compound  space group  theory  remark  result  expt.
melt-quenched amorphous Si$_{35}$Ge$_{34}$Te$_{31}$  -  r2SCAN+rVV10  a learned potential made the glass  mass density 4.51 g cm⁻³  -
FeCo$_{4}$Ni$_{7}$  P-1  DFT-r2SCAN  -  ρ 9.09 g cm⁻³; energy above the convex hull of competing phases 31 meV/atom; energy of cohesion 4.71 eV atom⁻¹; DOS at the Fermi level 0.79 per eV per atom  -
Sc$_{3}$AlN$_{4}$  P3m1  DFT-r2SCAN  -  ρ 4.05 g cm⁻³; energy above the convex hull of competing phases 40 meV/atom; energy of cohesion 6.36 eV atom⁻¹; DOS at the Fermi level 0.07 per eV per atom  -
C$_{6}$H$_{10}$Cl$_{2}$Cu$_{2}$N$_{2}$O$_{2}$  C2/c  r2SCAN+rVV10  elastically unstable  ρ 2.09 g cm⁻³  -
PtGaAlO$_{5}$  P-1  DFT-r2SCAN  -  ρ 7.97 g cm⁻³; energy above the convex hull of competing phases 23 meV/atom; energy of cohesion 5.19 eV atom⁻¹  -
Sc2AsP  P63/mmc  DFT-r2SCAN  -  ρ 4.08 g cm⁻³; energy above the convex hull of competing phases 37 meV/atom; energy of cohesion 5.18 eV atom⁻¹; DOS at the Fermi level 0.12 per eV per atom  -
SrPtAs$_{2}$O$_{5}$  Cmc2$_{1}$  DFT-r2SCAN  -  ρ 5.94 g cm⁻³; energy above the convex hull of competing phases 57 meV/atom; energy of cohesion 4.75 eV atom⁻¹  -
Pd$_{2}$B  Pnnm  DFT-r2SCAN  -  ρ 9.76 g cm⁻³; energy above the convex hull of competing phases -32 meV/atom; energy of cohesion 5.07 eV atom⁻¹; DOS at the Fermi level 0.26 per eV per atom  density 9.93 g/cm³ (orthorhombic, theoretical density)
KBaLaTi$_{2}$ReO$_{9}$  P3m1  r2SCAN+U  -  ρ 6.62 g cm⁻³  -
a-Fe$_{55}$B$_{29}$Co$_{16}$  -  DFT-r2SCAN  a learned potential made the glass  mass density 7.379 g cm⁻³; mean coordination 12.025; mean bond length 2.404 Å; per-atom formation energy -0.028 eV atom⁻¹  -
melt-quenched amorphous Sb$_{57}$Se$_{30}$Ge$_{13}$  -  r2SCAN+rVV10  a learned potential made the glass  mass density 5.63 g cm⁻³  -
Cs4Te3SeS2  P1  r2SCAN+rVV10  -  ρ 4.53 g cm⁻³; energy above the convex hull of competing phases 14 meV/atom; energy of cohesion 2.95 eV atom⁻¹  -
TiNiRuGa  F-43m  DFT-r2SCAN  -  ρ 8.67 g cm⁻³  -
C$_{6}$H$_{6}$GaIO$_{2}$  P-1  HSE06+D3  -  ρ 2.458 g cm⁻³; average nearest-neighbor distance 1.205 Å; unit cell dimension a 5.212 Å; lattice parameter b 7.906 Å; unit-cell parameter c 10.38 Å; average of the 2 shortest interatomic distances from the Ga site 1.780 Å  -
Na3AgCd2Bi2O  Immm  DFT-r2SCAN  -  ρ 6.80 g cm⁻³; energy above the convex hull of competing phases 117 meV/atom; energy of cohesion 2.25 eV atom⁻¹; DOS at the Fermi level 0.06 per eV per atom  -
melt-quenched amorphous SiO$_{2}$-SrO (39 mol% SrO, balance SiO$_{2}$)  -  r2SCAN+rVV10  a learned potential made the glass  mass density 3.36 g cm⁻³  -
Pb$_{2}$GeSiSe$_{8}$  C2/m  DFT-r2SCAN  -  ρ 6.130 g cm⁻³; average nearest-neighbor distance 2.493 Å; unit cell dimension a 13.26 Å; lattice parameter b 7.184 Å; unit-cell parameter c 6.563 Å; conventional-cell β 96.18 degrees  -
Au5InF8  R-3m  DFT-r2SCAN  -  ρ 9.335 g cm⁻³; average nearest-neighbor distance 2.156 Å; unit-cell parameter c 22.25 Å; average distance from the Au site to its first coordination shell 2.535 Å  -
RbCdBr3  Pnma  DFT-r2SCAN  -  ρ 4.48 g cm⁻³; energy above the convex hull of competing phases 24 meV/atom; energy of cohesion 2.60 eV atom⁻¹  density 4.68 g/cm³ (NH4CdCl3 type)
Pb6Zr15N10  P-3m1  DFT-r2SCAN  -  ρ 8.87 g cm⁻³; energy above the convex hull of competing phases 46 meV/atom; energy of cohesion 6.17 eV atom⁻¹; DOS at the Fermi level 0.37 per eV per atom  -
CaMg3O4  P63/mmc  DFT-r2SCAN  -  ρ 3.56 g cm⁻³; energy above the convex hull of competing phases 88 meV/atom; energy of cohesion 5.27 eV atom⁻¹  -
KPb$_{4}$Se$_{5}$  C2/m  DFT-r2SCAN  -  ρ 7.07 g cm⁻³; energy above the convex hull of competing phases 29 meV/atom; energy of cohesion 3.21 eV atom⁻¹; DOS at the Fermi level 0.60 per eV per atom  -
Mg$_{2}$HfV$_{2}$O$_{6}$  Pnma  r2SCAN+U  -  ρ 5.98 g cm⁻³  -
Mo$_{3}$Zn$_{2}$C  P4$_{1}$32  DFT-r2SCAN  -  ρ 9.05 g cm⁻³; energy of cohesion 4.65 eV atom⁻¹; DOS at the Fermi level 0.261 per eV per atom  -